Task: estimate the PET-MAD-S 1.6 (machine-learned potential) result for W6C5 in C2/m.
Answer: unit-cell volume (Z = 2) 237.5 Å³

Q: What does GGA-PBE give for GeSiC2 in R3m?
A: The unit-cell volume (hexagonal axes) is 141.7 Å³ and the number of atoms in the cell is 12.

Q: What does rev-vdW-DF2 give for BNH5I in Cmc21?
A: The unit-cell volume (32 atoms) is 393.7 Å³.

Task: estimate the GGA-PBEsol result for LuGaAl2Se6 in R3m.
Answer: unit-cell volume (hexagonal axes, Z = 3) 727.1 Å³ and volume per atom 24.24 Å³

Task: estimate the r²SCAN result for Rb2SnF6 in Fm-3m.
Answer: unit-cell volume 664.9 Å³, number of formula units Z 4 and volume per atom 18.47 Å³

Task: estimate the r²SCAN result for Be15Si2P10 in Imm2.
Answer: unit-cell volume 736.6 Å³, number of formula units Z 2 and volume per atom 13.64 Å³

Q: What does r2SCAN+rVV10 give for silver bismuth telluride (AgBiTe2) in P3m1?
A: The unit-cell volume is 129.8 Å³, the number of formula units Z is 1 and the volume per atom is 32.44 Å³.

Q: What does GGA-PBE give for B2 ZnAu?
A: The unit-cell volume (Z = 1) is 32.42 Å³.

Q: What does HSE give for antiperovskite Ca3BiN?
A: The unit-cell volume is 116.8 Å³ and the number of formula units Z is 1.

Q: What does r²SCAN give for CsLiGe2 in Fd-3m?
A: The unit-cell volume is 2006 Å³ and the number of formula units Z is 16.

Q: What does GGA-PBE give for rubidium lithium bromide (RbLi3Br4) in Pmn21?
A: The unit-cell volume is 497.4 Å³ and the number of formula units Z is 2.

Task: estimate the LAK result for In4P3N in P-43m.
Answer: unit-cell volume (8 atoms) 189.9 Å³ and volume per atom 23.73 Å³

Task: estimate the HSE result for RbMgP in P4/nmm.
Answer: unit-cell volume 160.8 Å³ and number of formula units Z 2

Q: What does r²SCAN give for BaC2O4F2 in Ccce?
A: The unit-cell volume is 488.2 Å³ and the number of atoms in the cell is 36.

Q: What does PET-OMAD-S (machine-learned potential) give for AgCuAl2Se4 in Pmm2?
A: The unit-cell volume (8 atoms) is 180.8 Å³ and the volume per atom is 22.60 Å³.

Task: estimate the DFT-LDA result for Nb2RuCu intermetallic in Fm-3m.
Answer: unit-cell volume 240.7 Å³, number of formula units Z 4 and volume per atom 15.05 Å³

Q: What does r²SCAN give for tetragonal LaOCl in P4/nmm?
A: The unit-cell volume is 117.7 Å³ and the number of atoms in the cell is 6.

Task: estimate the SG4 result for TiAg intermetallic in P4/mmm.
Answer: unit-cell volume (Z = 1) 32.61 Å³

Task: estimate the r2SCAN+rVV10 result for bismuth iridium vanadium telluride (Bi2IrVTe6) in R-3m.
Answer: unit-cell volume (hexagonal axes) 859.8 Å³, number of atoms in the cell 30 and volume per atom 28.66 Å³

Q: What does GGA-PBEsol give for Hg2Cu3S3Te2 in R3m?
A: The unit-cell volume (hexagonal axes, Z = 3) is 668.0 Å³ and the volume per atom is 22.27 Å³.

Q: What does r2SCAN+rVV10 give for TcAl3 intermetallic in Immm?
A: The unit-cell volume is 115.3 Å³ and the number of formula units Z is 2.

Task: estimate the GGA-PBEsol result for Zr2Ti2Si3GeTe4 in Fmm2.
Answer: unit-cell volume 946.8 Å³ and number of formula units Z 4

Q: What does HSE give for CsPaO3 in Pm-3m?
A: The unit-cell volume (Z = 1) is 85.90 Å³.

Task: estimate the GGA-PBEsol result for lanthanum scandium silicide (LaScSi) in I4/mmm.
Answer: unit-cell volume (Z = 4) 291.8 Å³